| Formula | Space group | Functional | ΔHf [eV per atom] | observed |
|---|---|---|---|---|
| ordered VSe₁.₅S₀.₅ | Pm | r2SCAN+rVV10 | -0.9 | - |
| CuInHfTe₃ (copper indium hafnium telluride) | P2₁/m | r2SCAN+rVV10 | -0.6 | - |
| L21 ScNi₂Al | - | r²SCAN | -0.6 | - |
| Ti-Ta-Cu compound Ti₂TaCu₃ | P2/m | HSE | 0.1 | - |
| Yb-Au compound YbAu₄ | I4/m | r²SCAN | -0.6 | - |
| ScSb₅Te₉ | P3m1 | r2SCAN+D3(BJ) | -0.3 | - |
| Dy₂MgS₄ (dysprosium magnesium sulfide) | Fd3̄m | GGA-PBEsol | -1.9 | - |
| Sr₅CaCu₁₂Si₆Se₂₄ | C2 | r2SCANh | -0.9 | - |
| Pd2Au6Sn | P42/mnm | r²SCAN | -0.1 | - |
| NaCeIn4S8 | R3m | r2SCAN+rVV10 | -1.1 | - |
| Mg3Si2 | C2/c | r²SCAN | 0.0 | - |
| LaGe | Pnma | r²SCAN | -0.9 | - |
| HfSnSe4 | P2/m | r2SCAN+D3(BJ) | -0.9 | - |
| Ti-Ni-Zn compound Ti₃Ni₄Zn | R3̄m | r²SCAN | -0.4 | - |
| YCuSe₂ (yttrium copper selenide) | P2/m | GGA-PBEsol | -1.2 | - |
| CuAmF₆ (copper americium fluoride) | Fm3̄m | r²SCAN | -2.9 | - |
| Ti₂V₄In₃C₃ (titanium vanadium indium carbide) | C2/c | r²SCAN | -0.6 | - |
| Ti₂CrIr₂AuAl₂ | P4̄m2 | r²SCAN | -0.7 | - |
| PdCuSb₂ (palladium copper antimonide) | P3̄m1 | AM05 | -0.3 | - |
| AgGaTe2 | P3m1 | GGA-PBEsol | -0.1 | AgGaTe2 (I-42d): formation enthalpy = -140.2 kJ/mol |
| ordered Sr₀.₅Ca₀.₅AgCuSi₂ | C222 | r²SCAN | -0.3 | - |
| BaSrMg2In6 | C222 | r2SCAN+D3(BJ) | -0.5 | - |
| In₂SnSe₄ (indium tin selenide) | C2/m | r2SCAN+rVV10 | -0.6 | - |
| ScTa2Al4 | I4/mmm | HSE | -0.4 | - |